Simulation summary

HgAg$_{2}$SiS$_{3}$Se [#8], (0 1 0)-oriented surface, 7.9 Å thick; WC; conduction band minimum below the vacuum level 4.3 eV
Na$_{2}$CmF$_{6}$ [#147]; HSE06; calculated direct gap E$_{g}$^dir 2.17 eV; calculated E$_{gap}$ with SO coupling 2.03 eV
C$_{6}$H$_{8}$FeN$_{8}$O$_{2}$S$_{2}$ [#15]; r²SCAN+rVV10; occupation n_3d per Fe atom 6.2; barycentre of the filled part of the Fe 3d band referenced to the valence band edge E$_{v}$ -3.16 eV; occupation n_2p per C atom 2.0; barycentre of the filled part of the C 2p band referenced to the valence band edge E$_{v}$ -6.80 eV; occupation n_2p per O atom 5.1; barycentre of the filled part of the O 2p band referenced to the valence band edge E$_{v}$ -6.95 eV
chalcopyrite CdSnAs2 [I-42d], interstitial H, in the growth that favours it most; r²SCAN+rVV10 with HSE06 band edges; E$_{form}$ (E$_{F}$ at midgap) 1.18 eV